Computed values

crystal	symmetry	theory	remark	result
MnAlCl5	C2/c, #15	r2SCAN+U+rVV10	-	E_form -1.65 eV per atom
Na2Pb(OH)6	R-3, #148	r2SCAN+rVV10 shifted to the HSE06 gap	-	refractive index at 589 nm (E ⊥ c) 1.75; refractive index nc at 589 nm 1.68
Cs3YSc2Se6	C2/m, #12	hybrid DFT (HSE06)	-	calculated E_gap 2.32 eV
Li2LaYTe4	P2/m	r2SCAN+rVV10	-	electron effective mass mn* (density of states) 0.73 m_0; effective density of states in the conduction band at 300 K 1.6e+19 cm^-3; energy distance from the lowest conduction band to the next 0.05 eV; effective mass of holes 0.64 m_0; valence band DOS mass 1.5 m_0; effective density of states in the valence band at 300 K 4.6e+19 cm^-3
BaLaGaS4	P21/m, #11	r2SCAN+rVV10	has imaginary modes; without LO-TO splitting	highest Γ-point phonon frequency 385 cm⁻¹
SbP4O12	P-1, #2	hybrid DFT (HSE06)	-	calculated Eg (direct) 3.64 eV; calculated Eg^SOC 3.58 eV; calculated minimum direct band gap with spin-orbit coupling 3.63 eV
Ti2SiMoC4	P3m1	r2SCAN+rVV10	-	density of electronic states g(E) within roughly 0.4 eV on either side of the Fermi level 0.372 states/eV per atom
NiAs-type FeSb	P63/mmc	DFT (r2SCAN)	-	avg. Bader charge (Fe) 0.19 e; avg. Bader charge (Sb) -0.19 e